Computed values

Task: estimate the r2SCAN result for 99Ru Mössbauer spectroscopy of RuCo$_4$Nb (No. 216).
Answer: δ$_{IS}$ (Ru, rel. to Ru metal) -0.18 mm/s and quadrupole coupling eQV_zz at the Ru site 0.00 mm/s

Q: What does r2SCAN give for 99Ru Mössbauer spectroscopy of RuNiAcO$_6$ (No. 149)?
A: The δ$_{IS}$ (Ru, rel. to Ru metal) is 0.09 mm/s, the quadrupole coupling eQV_zz at the Ru site is 0.33 mm/s, the main component V$_{zz}$ of the EFG tensor at Ru is 4.32 ×10²¹ V/m² and the EFG asymmetry parameter η at the Ru site is 0.00.

Task: estimate the r2SCAN result for the 99Ru Mössbauer spectrum of cubic Ba2GaRuO6 (#225).
Answer: δ$_{IS}$ (Ru, rel. to Ru metal) -0.06 mm/s, quadrupole coupling eQV_zz at the Ru site 0.00 mm/s, main component V$_{zz}$ of the EFG tensor at Ru -0.039 ×10²¹ V/m² and EFG asymmetry parameter η at the Ru site 0.00

Task: estimate the r2SCAN result for 99Ru Mössbauer spectroscopy of Al$_3$RuNi$_2$ (No. 123).
Answer: δ$_{IS}$ (Ru, rel. to Ru metal) -0.38 mm/s, quadrupole coupling eQV_zz at the Ru site 0.38 mm/s, main component V$_{zz}$ of the EFG tensor at Ru 4.96 ×10²¹ V/m² and EFG asymmetry parameter η at the Ru site 0.00

Task: estimate the r2SCAN result for 99Ru Mössbauer spectroscopy of PtRh$_6$Ru (No. 123).
Answer: δ$_{IS}$ (Ru, rel. to Ru metal) -0.06 mm/s, quadrupole coupling eQV_zz at the Ru site -0.05 mm/s, main component V$_{zz}$ of the EFG tensor at Ru -0.68 ×10²¹ V/m² and EFG asymmetry parameter η at the Ru site 0.00

Task: estimate the r2SCAN result for 99Ru Mössbauer spectroscopy of SnGaRu$_2$ (No. 123).
Answer: δ$_{IS}$ (Ru, rel. to Ru metal) -0.71 mm/s, quadrupole coupling eQV_zz at the Ru site -0.06 mm/s, main component V$_{zz}$ of the EFG tensor at Ru -0.75 ×10²¹ V/m² and EFG asymmetry parameter η at the Ru site 0.57

Q: What does r2SCAN give for 99Ru Mössbauer spectroscopy of Ru$_4$BaSi$_4$ (No. 86)?
A: The δ$_{IS}$ (Ru, rel. to Ru metal) is -0.45 mm/s, the quadrupole coupling eQV_zz at the Ru site is 0.18 mm/s, the main component V$_{zz}$ of the EFG tensor at Ru is 2.37 ×10²¹ V/m² and the EFG asymmetry parameter η at the Ru site is 0.88.

Task: estimate the r2SCAN result for 99Ru Mössbauer spectroscopy of BiRuAs (No. 14).
Answer: δ$_{IS}$ (Ru, rel. to Ru metal) -0.44 mm/s, quadrupole coupling eQV_zz at the Ru site 0.15 mm/s, main component V$_{zz}$ of the EFG tensor at Ru 1.95 ×10²¹ V/m² and EFG asymmetry parameter η at the Ru site 0.72

Q: What does r2SCAN give for 99Ru Mössbauer spectroscopy of BiRuSc$_4$ (No. 15)?
A: The δ$_{IS}$ (Ru, rel. to Ru metal) is 0.27 mm/s, the quadrupole coupling eQV_zz at the Ru site is -0.87 mm/s, the main component V$_{zz}$ of the EFG tensor at Ru is -11.2 ×10²¹ V/m² and the EFG asymmetry parameter η at the Ru site is 0.17.

Task: estimate the r2SCAN result for 99Ru Mössbauer spectroscopy of RuCoScSi (No. 216).
Answer: δ$_{IS}$ (Ru, rel. to Ru metal) -0.39 mm/s and quadrupole coupling eQV_zz at the Ru site 0.00 mm/s

Task: estimate the r2SCAN result for 99Ru Mössbauer spectroscopy of Ru$_2$Mg$_2$Ge (No. 127).
Answer: δ$_{IS}$ (Ru, rel. to Ru metal) -0.31 mm/s, quadrupole coupling eQV_zz at the Ru site 0.22 mm/s, main component V$_{zz}$ of the EFG tensor at Ru 2.88 ×10²¹ V/m² and EFG asymmetry parameter η at the Ru site 0.96

Task: estimate the r2SCAN result for 99Ru Mössbauer spectroscopy of RuCoMg$_2$P$_2$ (No. 72).
Answer: δ$_{IS}$ (Ru, rel. to Ru metal) -0.41 mm/s, quadrupole coupling eQV_zz at the Ru site -0.28 mm/s, main component V$_{zz}$ of the EFG tensor at Ru -3.58 ×10²¹ V/m² and EFG asymmetry parameter η at the Ru site 0.69

Q: What does r2SCAN give for 99Ru Mössbauer spectroscopy of RuMn$_2$N (No. 160)?
A: The δ$_{IS}$ (Ru, rel. to Ru metal) is -0.06 mm/s, the quadrupole coupling eQV_zz at the Ru site is 0.25 mm/s, the main component V$_{zz}$ of the EFG tensor at Ru is 3.20 ×10²¹ V/m² and the EFG asymmetry parameter η at the Ru site is 0.85.

Q: What does r2SCAN give for the 99Ru Mössbauer spectrum of Ti3RuO8 (Immm)?
A: The δ$_{IS}$ (Ru, rel. to Ru metal) is -0.27 mm/s, the quadrupole coupling eQV_zz at the Ru site is 1.35 mm/s, the main component V$_{zz}$ of the EFG tensor at Ru is 17.4 ×10²¹ V/m² and the EFG asymmetry parameter η at the Ru site is 0.31.

Q: What does r2SCAN give for 99Ru Mössbauer spectroscopy of RuLa$_2$CaSr (No. 123)?
A: The δ$_{IS}$ (Ru, rel. to Ru metal) is -0.02 mm/s, the quadrupole coupling eQV_zz at the Ru site is -0.89 mm/s, the main component V$_{zz}$ of the EFG tensor at Ru is -11.4 ×10²¹ V/m² and the EFG asymmetry parameter η at the Ru site is 0.00.

Task: estimate the r2SCAN result for 99Ru Mössbauer spectroscopy of BiRu$_2$Sc (No. 225).
Answer: δ$_{IS}$ (Ru, rel. to Ru metal) -0.74 mm/s and quadrupole coupling eQV_zz at the Ru site 0.00 mm/s

Q: What does r2SCAN give for 99Ru Mössbauer spectroscopy of Ru$_2$ScBa$_3$O$_9$ (No. 164)?
A: The δ$_{IS}$ (Ru, rel. to Ru metal) is -0.17 mm/s and the quadrupole coupling eQV_zz at the Ru site is -0.03 mm/s.